DFT results

r2SCAN+rVV10 gives Rh9Te16 (space group P2/m) a shear modulus of 32 GPa and a Young's modulus of 82 GPa.

HSE06 hybrid DFT predicts that MgTiF6 (magnesium hexafluorotitanate) (space group R-3) (remark: doubtful: the cell may not be fully relaxed) has an elastic constant C44 of 57.39 GPa.

r2SCAN+rVV10 gives La5P4O (space group I4) a field gradient Vzz (P) of -0.46 ×10²¹ V/m², a field gradient's asymmetry (P) of 0.98, a field gradient Vzz (O) of -1.86 ×10²¹ V/m², a field gradient's asymmetry (O) of 0.00, a quadrupole coupling size (O) of 1.15 MHz and a highest NQR line (O) of 0.345 MHz.

r2SCAN meta-GGA gives Fe3Ga2 (space group R-3m) a width of hyperbolic range of 0.00 eV and a mean interband ε2 from 800 to 2500 nm of 35.

r2SCAN+rVV10 predicts that Se (space group Cc) has an energy of formation of 0.14 eV/atom. Experiment gives Se (amorphous, vitreous) a formation enthalpy of 5 kJ/mol, or 0.0518 eV/atom (298 K).

r2SCAN meta-GGA predicts that Hf3SiO8 (space group P-43m) has a lattice thermal conductivity in its best direction at 300 K by the Boltzmann equation in r2SCAN of 6.40 W/(m K).

HSE06+SOC gives SrInAs (space group Pnma) a undoped Seebeck coefficient (300 K) of -6 μV/K, a undoped Seebeck coefficient (600 K) of -3 μV/K and a undoped Seebeck coefficient (900 K) of 0 μV/K.

r2SCAN+rVV10 predicts that Ba3U2VS9 (space group P-3m1) has a mean electron mass of 5.50 m_e.